Simulation summary

VAu₂ (space group Immm, orthorhombic) / DFT-r2SCAN / vibrational entropy (50 K) 17.7 J/(mol K) / vibrational entropy (100 K) 48.0 J/(mol K) / vibrational entropy (200 K) 91.5 J/(mol K) / vibrational entropy (298 K) 119.7 J/(mol K) / vibrational entropy (600 K) 171.0 J/(mol K) / vibrational entropy (1000 K) 209.1 J/(mol K)
SrPdAgSb₂ (space group I4̄m2, tetragonal) / r²SCAN+rVV10 / energy above hull 68 meV/atom / cohesive energy 3.66 eV/atom / states at Fermi level 0.24 per eV per atom / unenhanced Sommerfeld coefficient 2.85 mJ/(mol K²) / density 7.40 g/cm³ / formation energy with spin-orbit coupling -0.624 eV/atom
Y₅Sc (space group Amm2, orthorhombic) / DFT-r2SCAN / energy above hull 25 meV/atom / cohesive energy 4.08 eV/atom / states at Fermi level 0.89 per eV per atom / unenhanced Sommerfeld coefficient 12.60 mJ/(mol K²) / density 4.20 g/cm³
TlSrMn₂Br₈ (space group P3̄, trigonal) / r²SCAN+U+rVV10 / energy above hull 166 meV/atom / states at Fermi level 0.81 per eV per atom / unenhanced Sommerfeld coefficient 22.9 mJ/(mol K²) / density 4.29 g/cm³ / formation energy with spin-orbit coupling -1.235 eV/atom
Pd₃Al (space group Immm, orthorhombic) / PBEsol+DMFT / electronic heat capacity coefficient γ 2.984 mJ/(mol K²)
Ca₃AgGa₂ (space group P4/mmm, tetragonal) / DFT-r2SCAN / energy above hull 43 meV/atom / cohesive energy 2.88 eV/atom / states at Fermi level 0.47 per eV per atom / unenhanced Sommerfeld coefficient 6.72 mJ/(mol K²) / density 4.15 g/cm³
indium(II) oxide (InO) (space group I4/mmm, tetragonal) / r²SCAN+rVV10, harmonic, at constant volume / harmonic heat capacity at 298 K by r2SCAN 41.4 J/(mol K)
Ti₃Co₄Ga (space group R3̄m, rhombohedral) / DFT-r2SCAN / energy above hull 0.0 meV/atom / cohesive energy 4.94 eV/atom / states at Fermi level 0.28 per eV per atom / unenhanced Sommerfeld coefficient 5.20 mJ/(mol K²) / density 7.28 g/cm³
ScAg₈Zn₂ (space group C2/m, monoclinic) / DFT-r2SCAN / energy above hull 40 meV/atom / cohesive energy 2.80 eV/atom / states at Fermi level 0.29 per eV per atom / unenhanced Sommerfeld coefficient 7.5 mJ/(mol K²) / density 9.26 g/cm³
Ag₃AlTe₄ (space group I4̄2m, tetragonal) / r²SCAN+rVV10 / energy above hull 88 meV/atom / cohesive energy 3.05 eV/atom / states at Fermi level 0.71 per eV per atom / unenhanced Sommerfeld coefficient 13.28 mJ/(mol K²) / density 5.89 g/cm³ / formation energy with spin-orbit coupling -0.146 eV/atom
MoCrAs₄ (space group Cm, monoclinic) / DFT-r2SCAN / energy above hull 74 meV/atom / cohesive energy 3.63 eV/atom / states at Fermi level 0.19 per eV per atom / unenhanced Sommerfeld coefficient 2.64 mJ/(mol K²) / density 7.39 g/cm³
Y₂Ni₃Sn₅ (space group Cmc2₁, orthorhombic) / DFT-r2SCAN / energy above hull 41 meV/atom / cohesive energy 4.33 eV/atom / states at Fermi level 0.37 per eV per atom / unenhanced Sommerfeld coefficient 8.8 mJ/(mol K²) / density 7.86 g/cm³ / formation energy with spin-orbit coupling -0.479 eV/atom
VTcGa (space group P4/mmm, tetragonal), double counting: fixed, bands: pbesol, kelvin: 600 / PBEsol+DMFT at 600 K with a fixed double counting / magnetic ions' share of the states at the poorer edge of the gap by DMFT, taken as 0 if there is no gap or a wide band sets it 0.00 % / electronic heat capacity coefficient by DMFT 11.49 mJ/(mol K²)
Ga₂GeO₅ (space group P2/m, monoclinic) / PET-MAD, harmonic, on a structure that the potential relaxed and DFT didn't / ratio of the lowest phonon gap's upper edge to its lower (1 if there is no gap) by a learned potential 1 / zero-point energy by a learned potential 76.1 meV per atom / vibrational entropy at 298 K by a learned potential 129.6 J/(mol K)
LaSc₃Al₈ (space group R3m, rhombohedral) / DFT-r2SCAN / energy above hull 39 meV/atom / cohesive energy 4.22 eV/atom / states at Fermi level 0.58 per eV per atom / unenhanced Sommerfeld coefficient 16.6 mJ/(mol K²) / density 3.53 g/cm³
Y₅Pt₄ (space group Pnma, orthorhombic) / DFT-r2SCAN / energy above hull 9 meV/atom / cohesive energy 6.04 eV/atom / states at Fermi level 0.71 per eV per atom / unenhanced Sommerfeld coefficient 14.94 mJ/(mol K²) / density 9.79 g/cm³ / formation energy with spin-orbit coupling -1.205 eV/atom
CsPtF₆ (space group R3̄m, rhombohedral) / DFT-r2SCAN / energy above hull 7 meV/atom / cohesive energy 3.40 eV/atom / states at Fermi level 0.32 per eV per atom / unenhanced Sommerfeld coefficient 6.00 mJ/(mol K²) / density 4.93 g/cm³ / formation energy with spin-orbit coupling -1.985 eV/atom
Ca₃Zn₄Ge₄ (space group Immm, orthorhombic) / DFT-r2SCAN / energy above hull 9 meV/atom / cohesive energy 3.02 eV/atom / states at Fermi level 0.23 per eV per atom / unenhanced Sommerfeld coefficient 5.8 mJ/(mol K²) / density 4.98 g/cm³
Co₇Rh (space group Imm2, orthorhombic) / PBEsol+DMFT / electronic heat capacity coefficient γ 104.40 mJ/(mol K²)
NaSrP (space group P6̄2m, hexagonal) / PET-OMAD-S (machine-learned potential) / entropy at 298.15 K 103.74 J/(mol K)
amorphous Ni64Si36 / DFT-r2SCAN (remark: a learned potential made the glass; some cells are partly ordered) / vibrational entropy at 300 K 3.21 k_B per atom / zero-point energy 43.8 meV/atom
In₂Cr₂F₇ (space group Cmmm, orthorhombic) / r²SCAN+U+rVV10 / energy above hull 198 meV/atom / states at Fermi level 0.15 per eV per atom / unenhanced Sommerfeld coefficient 4.0 mJ/(mol K²) / density 5.14 g/cm³
NbNi₄P₂ (space group P4₂/mnm, tetragonal) / DFT-r2SCAN / energy above hull 0.0 meV/atom / cohesive energy 5.21 eV/atom / states at Fermi level 0.64 per eV per atom / unenhanced Sommerfeld coefficient 10.50 mJ/(mol K²) / density 7.99 g/cm³
Ho12Pt7In (space group I4/mcm) / DFT-r2SCAN (remark: 4f levels left out) / energy above hull 0.0 meV/atom / states at Fermi level 0.60 per eV per atom / unenhanced Sommerfeld coefficient 28.0 mJ/(mol K²) / density 12.15 g/cm³ / formation energy with spin-orbit coupling -1.131 eV/atom